Calculated properties

Crystal  Symmetry  Theory  Volume of the conventional unit cell (9 atoms) [Å³]
hexagonal TlPdLa  P-62m, no. 189  r2SCAN meta-GGA  221.6